{"formula": "tetragonal HgNaCsTe₂", "sg": "No. 119", "xc": "r²SCAN+rVV10 shifted to the HSE06 gap", "calculated absorption onset relative to the band gap [eV]": 0.08, "optical absorption edge at 10 μm⁻¹ (direct transitions only) [eV]": 2.20, "direct optical absorption coefficient α at λ = 589 nm [per μm]": 8.0, "ideal solar conversion efficiency of a 0.5 micron thick PV cell without phonon-assisted absorption [%]": 30.2}
{"formula": "trigonal InAg₂YO₄", "sg": "No. 164", "xc": "r²SCAN shifted to the HSE06 gap", "calculated absorption onset relative to the band gap [eV]": 1.47, "optical absorption edge at 10 μm⁻¹ (direct transitions only) [eV]": 4.74, "direct optical absorption coefficient α at λ = 589 nm [per μm]": 0.00, "ideal solar conversion efficiency of a 0.5 micron thick PV cell without phonon-assisted absorption [%]": 1.1}
{"formula": "AuAlSe2", "sg": "C2", "xc": "r²SCAN+rVV10 shifted to the HSE06 gap", "calculated absorption onset relative to the band gap [eV]": 0.34, "optical absorption edge at 10 μm⁻¹ (direct transitions only) [eV]": 3.44, "direct optical absorption coefficient α at λ = 589 nm [per μm]": 0.00, "ideal solar conversion efficiency of a 0.5 micron thick PV cell without phonon-assisted absorption [%]": 6.6}
{"formula": "monoclinic AgKS₂", "sg": "No. 15", "xc": "r²SCAN+rVV10 shifted to the HSE06 gap", "calculated absorption onset relative to the band gap [eV]": 0.26, "optical absorption edge at 10 μm⁻¹ (direct transitions only) [eV]": 3.01, "direct optical absorption coefficient α at λ = 589 nm [per μm]": 0.00, "ideal solar conversion efficiency of a 0.5 micron thick PV cell without phonon-assisted absorption [%]": 11.0}
{"formula": "monoclinic BeHgS₂", "sg": "No. 8", "xc": "r²SCAN shifted to the HSE06 gap", "calculated absorption onset relative to the band gap [eV]": 0.11, "optical absorption edge at 10 μm⁻¹ (direct transitions only) [eV]": 3.22, "direct optical absorption coefficient α at λ = 589 nm [per μm]": 0.49, "ideal solar conversion efficiency of a 0.5 micron thick PV cell without phonon-assisted absorption [%]": 17.4}
{"formula": "rhombohedral AmHfB₂O₆", "sg": "No. 167", "xc": "r²SCAN shifted to the HSE06 gap", "calculated absorption onset relative to the band gap [eV]": 0.30, "optical absorption edge at 10 μm⁻¹ (direct transitions only) [eV]": 2.93, "direct optical absorption coefficient α at λ = 589 nm [per μm]": 0.00, "ideal solar conversion efficiency of a 0.5 micron thick PV cell without phonon-assisted absorption [%]": 7.6}
{"formula": "monoclinic Bi₄GeS₇", "sg": "No. 8", "xc": "r²SCAN shifted to the HSE06 gap + spin-orbit coupling", "calculated absorption onset relative to the band gap [eV]": 0.34, "optical absorption edge at 10 μm⁻¹ (direct transitions only) [eV]": 1.40, "direct optical absorption coefficient α at λ = 589 nm [per μm]": 33, "ideal solar conversion efficiency of a 0.5 micron thick PV cell without phonon-assisted absorption [%]": 15.8}
{"formula": "rhombohedral CaSrAsI", "sg": "No. 160", "xc": "r²SCAN+rVV10 shifted to the HSE06 gap", "calculated absorption onset relative to the band gap [eV]": 0.29, "optical absorption edge at 10 μm⁻¹ (direct transitions only) [eV]": 2.80, "direct optical absorption coefficient α at λ = 589 nm [per μm]": 0.00, "ideal solar conversion efficiency of a 0.5 micron thick PV cell without phonon-assisted absorption [%]": 11.8}